When monoclinic KNaYScTe$_{4}$ in P2/m is calculated with PBEsol+D3(BJ)-ATM, the unit cell volume (Z = 1) is 239.2 Å³.
We ran HSE06 on Ag2HgGeTe4 in I-4 and found that its unit cell volume is 518.8 Å³, its number of atoms in the cell is 16 and its volume per atom is 32.43 Å³.
When SnSi2Ge3 in I-4m2 is calculated with PBEsol, the unit cell volume (Z = 2) is 282.9 Å³.
When tetragonal MnCo$_{2}$CuInSi in P4mm is calculated with r²SCAN, the unit cell volume (Z = 12) is 976.3 Å³.
When orthorhombic Cu$_{2}$Au$_{2}$In$_{5}$Sn$_{3}$ in Fmm2 is calculated with PBEsol, the unit cell volume is 1074 Å³ and the number of formula units Z is 4.
When tetragonal Ru$_{3}$Al$_{5}$ in P4mm is calculated with PBEsol, the unit cell volume is 117.1 Å³ and the number of atoms in the cell is 8.
When tetragonal LaIr$_{2}$SnP in P4/nmm is calculated with r²SCAN, the unit cell volume (Z = 2) is 196.7 Å³ and the volume per atom is 19.67 Å³.
We ran r²SCAN on CoGaV3Se8 in R3m and found that its unit cell volume (hexagonal axes) is 805.0 Å³ and its number of formula units Z is 3.
We ran rev-vdW-DF2 on cubic GeS in Fm$\bar{3}$m and found that its unit cell volume (Z = 4) is 158.3 Å³.
When tetragonal KNaNiF$_{4}$ in P4/mmm is calculated with PBE+U, the unit cell volume is 203.6 Å³, the number of atoms in the cell is 14 and the volume per atom is 14.54 Å³.
When NaPaPt4 in F-43m is calculated with r²SCAN, the unit cell volume (Z = 4) is 431.8 Å³.
When hexagonal ordered W$_{0.5}$Mo$_{0.5}$Te$_{2}$ in P$\bar{6}$m2 is calculated with rev-vdW-DF2, the unit cell volume is 153.9 Å³ and the number of atoms in the cell is 6.
When LiFeF3 in P-1 is calculated with PBE, the unit cell volume (Z = 2) is 111.2 Å³.
When titanite-type CaGe$_{2}$O$_{5}$ in C2/c is calculated with r²SCAN, the unit cell volume (32 atoms) is 364.8 Å³ and the volume per atom is 11.40 Å³.
When tetragonal Ag$_{16}$Zn$_{8}$TiSi$_{7}$Se$_{32}$ in I$\bar{4}$ is calculated with HSE06, the unit cell volume is 3146 Å³ and the number of atoms in the cell is 128.
When orthorhombic BaAuInBi in Cmcm is calculated with r²SCAN+rVV10, the unit cell volume is 487.0 Å³ and the number of formula units Z is 4.
We ran r²SCAN+rVV10 on trigonal ScBi$_{3}$As$_{4}$ in P3m1 and found that its unit cell volume (80 atoms) is 2073 Å³.
We ran GAM on rhombohedral ordered BiSe$_{0.5}$S$_{0.5}$ in R3m and found that its unit cell volume (hexagonal axes) is 350.7 Å³ and its number of atoms in the cell is 12.
We ran PET-OMat-S (machine-learned potential) on orthorhombic Zr$_{4}$N in Cmce and found that its unit cell volume is 389.1 Å³ and its number of atoms in the cell is 20.
When orthorhombic Sr$_{3}$FeGaO$_{6}$ in Cmcm is calculated with r²SCAN+U, the unit cell volume is 605.0 Å³ and the number of formula units Z is 4.
When monoclinic Y$_{4}$PdNi in C2/c is calculated with r²SCAN, the unit cell volume is 613.5 Å³ and the number of formula units Z is 4.
We ran r²SCAN+rVV10 on monoclinic CuAgAsP$_{3}$ in P2$_{1}$/c and found that its unit cell volume is 427.7 Å³ and its number of formula units Z is 4.
We ran PBEsol on tetragonal TiRuFe$_{2}$ in P4/mmm (remark: not the ground state) and found that its unit cell volume (Z = 1) is 50.05 Å³.
We ran MACE-MPA-0 (machine-learned potential) on Ni4SiGe3 in Pm and found that its unit cell volume is 106.3 Å³ and its number of atoms in the cell is 8.